First-principles data

Q: What does r2SCAN give for NiIr₅ (Cm)?
A: The unit-cell volume (12 atoms) is 165.1 Å³.

Task: estimate the r2SCAN+U result for strontium hexafluorotitanate (P3̄1c).
Answer: conventional cell volume 261.1 Å³ and number of formula units Z 2

Q: What does rev-vdW-DF2 give for BaIn₂O₄ (R3̄m)?
A: The unit cell volume (hexagonal axes, 21 atoms) is 365.6 Å³.

Task: estimate the LAK result for iron orthogermanate (Fd3̄m).
Answer: unit-cell volume 611.5 Å³, number of atoms in the cell 56 and volume per atom 10.92 Å³

Task: estimate the r2SCAN result for CuAl₄Si (I4₁/amd).
Answer: volume of the unit cell (Z = 4) 403.6 Å³

Q: What does r2SCAN give for LiGdAu2P2 (P-3m1)?
A: The unit cell volume (6 atoms) is 110.8 Å³.

Q: What does PET-OMAD-S (machine-learned potential) give for YVN₂ (R3̄m)?
A: The unit-cell volume (hexagonal axes) is 129.9 Å³ and the number of atoms in the cell is 12.

Task: estimate the PBEsol result for Nb₃AlC₂ (P6₃/mmc).
Answer: cell volume V 158.4 Å³, number of atoms in the cell 12 and volume per atom 13.20 Å³